Calculated properties

## PtOF2 (P21/c)
r²SCAN+rVV10 results
energy above the lowest-energy combination of other phases: 6 meV atom⁻¹
cohesive energy (E$_{coh}$): 3.84 eV atom⁻¹

## ZnCr$_{2}$ (No. 139), on the lattice of Cr2Al
PBEsol results
remark: without LO-TO splitting
highest optical phonon frequency at Γ: 298 1/cm

## Mn$_{4}$WTa$_{3}$ (No. 47)
r2SCAN results
Ta 5d orbital occupancy per atom: 4.0
occupied Ta 5d band center relative to the Fermi level: -3.22 eV
W 5d orbital occupancy per atom: 4.9
occupied W 5d band center relative to the Fermi level: -3.55 eV
Mn 3d orbital occupancy per atom: 5.9
occupied Mn 3d band center relative to the Fermi level: -2.36 eV

## Fm-3m AcH2(111) on Pmn21 Cu2MgSiS4(010)
r²SCAN+rVV10 with HSE06 band edges results
remark: this method failed a lab check: a barrier's change between two metals on one substrate
φ$_{Bn}$: 0.64 eV
φ$_{Bp}$: 2.47 eV

## Sc6CP3 (P21/c)
r2SCAN results
Fermi-level density of states: 0.63 per eV per atom

## BaVS$_{2}$O$_{8}$ (No. 148)
r²SCAN+SOC results
spin magnetisation: 0.22 T

## CaP$_{2}$N$_{4}$ (No. 9), neutral Ca monovacancy, 28-atom cell
r²SCAN+D3(BJ) results
remark: doubtful
total spin moment m$_{s}$ of the cell: 0.440 Bohr magnetons
largest on-site spin moment: 0.203 Bohr magnetons

## ZrGeTe$_{4}$ (No. 36), at 300 K
r²SCAN+rVV10 results
a-axis κ$_{ph}$ within one 100 nm crystallite: 4.8 W m-1 K-1
κ$_{L}$ along b in a single 100 nm grain: 0.47 W m-1 K-1
κ$_{L}$ along c in a single 100 nm grain: 1.6 W m-1 K-1